Simulation summary

Calculations on IrCoLa2 (space group #38) with r2SCAN with spin–orbit coupling yield an orbital moments (spins along c, Co) of 0.080 μB and an orbital moments (spins along a, Co) of 0.079 μB. Calculations on ZnCo2Zr2 (space group #127) with r2SCAN with spin–orbit coupling yield an orbital moments (spins along c, Zr) of -0.004 μB, an orbital moments (spins along c, Co) of 0.049 μB and an orbital moments (spins along [1 −1 0], Co) of 0.055 μB. With r2SCAN with spin–orbit coupling, we obtain for Au2VTi5 (space group #115) an orbital moments (spins along b, V) of -0.018 μB, an orbital moments (spins along a, V) of -0.019 μB and an orbital moments (spins along a, Au) of 0.005 μB. With r2SCAN with spin–orbit coupling, we obtain for VZnMg6O8 (space group #123) an orbital moments (spins along c, V) of -0.023 μB and an orbital moments (spins along a, V) of -0.022 μB. With r2SCAN with spin–orbit coupling, we obtain for PtMnTi2C (space group #123) an orbital moments (spins along c, Pt) of 0.033 μB and an orbital moments (spins along a, Pt) of 0.027 μB. Calculations on Au2CoSc8 (space group #12) with r2SCAN with spin–orbit coupling yield an orbital moments (spins along b, Co) of 0.043 μB. With r2SCAN with spin–orbit coupling, we obtain for LaFeNi3Cu (space group P-6m2) an orbital moments (spins along c, Ni) of 0.029 μB and an orbital moments (spins along a, Ni) of 0.034 μB. With r2SCAN with spin–orbit coupling, we obtain for Mn6FeZnN2 (space group P4/mmm) an orbital moments (spins along c, N) of -0.003 μB and an orbital moments (spins along a, N) of 0.000 μB. Calculations on SrCo2Zn9 (space group I41/amd) with r2SCAN with spin–orbit coupling yield an orbital moments (spins along c, Co) of 0.086 μB and an orbital moments (spins along a, Co) of 0.090 μB. Calculations on CrMo3Zr2 (space group #166) with r2SCAN with spin–orbit coupling yield an orbital moments (spins along c, Cr) of -0.038 μB and an orbital moments (spins along a, Cr) of -0.040 μB. Calculations on ScNi2Si3 (space group I4/mmm) with r2SCAN with spin–orbit coupling yield an orbital moments (spins along c, Sc) of 0.002 μB and an orbital moments (spins along a, Sc) of 0.001 μB. With r2SCAN with spin–orbit coupling, we obtain for ZrMn3Na4Se8 (space group #166) an orbital moments (spins along a, Zr) of -0.004 μB. Calculations on Ir4Rh2RuFe (space group #123) with r2SCAN with spin–orbit coupling yield an orbital moments (spins along a, Fe) of 0.083 μB. With r2SCAN with spin–orbit coupling, we obtain for Ba3CrTi2O9 (space group C2/m) an orbital moments (spins along [102], Cr) of -0.036 μB. Calculations on Ga4Co3Zr2 (space group #69) with r2SCAN with spin–orbit coupling yield an orbital moments (spins along b, Zr) of -0.003 μB and an orbital moments (spins along a, Zr) of -0.003 μB. Calculations on CoHf4 (space group #87) with r2SCAN with spin–orbit coupling yield an orbital moments (spins along c, Hf) of -0.004 μB and an orbital moments (spins along c, Co) of 0.073 μB. Calculations on SnZrCrO6 (space group #102) with r2SCAN with spin–orbit coupling yield an orbital moments (spins along c, Cr) of -0.031 μB. Calculations on CoBaGe (space group #129) with r2SCAN with spin–orbit coupling yield an orbital moments (spins along [1 −1 0], Co) of 0.082 μB and an orbital moments (spins along [110], Co) of 0.072 μB. With r2SCAN with spin–orbit coupling, we obtain for VSrGe3 (space group #194) an orbital moments (spins along [120], V) of -0.017 μB and an orbital moments (spins along c, V) of -0.013 μB. With r2SCAN with spin–orbit coupling, we obtain for Ti2MgS4 (space group #12) an orbital moments (spins along b, Ti) of -0.014 μB. With r2SCAN with spin–orbit coupling, we obtain for Sc4CoCu (space group P4/mmm) an orbital moments (spins along c, Co) of 0.043 μB and an orbital moments (spins along a, Co) of 0.045 μB. With r2SCAN with spin–orbit coupling, we obtain for Ir4RuMn (space group #47) an orbital moments (spins along a, Mn) of 0.092 μB and an orbital moments (spins along c, Mn) of 0.074 μB. With r2SCAN with spin–orbit coupling, we obtain for Hf2CrAl3 (space group P63/mmc) an orbital moments (spins along c, Cr) of -0.066 μB and an orbital moments (spins along a, Cr) of -0.031 μB. With r2SCAN with spin–orbit coupling, we obtain for Ni9Sc2Ca (space group #166) an orbital moments (spins along c, Sc) of -0.002 μB and an orbital moments (spins along a, Sc) of -0.003 μB. Calculations on Pd3CoTi4 (space group #123) with r2SCAN with spin–orbit coupling yield an orbital moments (spins along c, Co) of 0.039 μB and an orbital moments (spins along a, Co) of 0.037 μB. With r2SCAN with spin–orbit coupling, we obtain for Ni2PtCu (space group I-4m2) an orbital moments (spins along a, Pt) of 0.093 μB. Calculations on In2Rh4NiMg (space group #123) with r2SCAN with spin–orbit coupling yield an orbital moments (spins along c, Ni) of 0.096 μB and an orbital moments (spins along a, Ni) of 0.096 μB. With r2SCAN with spin–orbit coupling, we obtain for Ni2Pd6Zn (space group Fmmm) an orbital moments (spins along a, Ni) of 0.078 μB. Calculations on Rh6MnW (space group #123) with r2SCAN with spin–orbit coupling yield an orbital moments (spins along c, W) of 0.000 μB and an orbital moments (spins along a, W) of -0.007 μB. With r2SCAN with spin–orbit coupling, we obtain for YCo12 (space group I4/mmm) an orbital moments (spins along c, Y) of -0.010 μB. With r2SCAN with spin–orbit coupling, we obtain for Cr2WB4 (space group #71) an orbital moments (spins along b, W) of -0.007 μB and an orbital moments (spins along b, Cr) of 0.021 μB. With r2SCAN with spin–orbit coupling, we obtain for FeTiSi (space group #189) an orbital moments (spins along c, Ti) of 0.000 μB.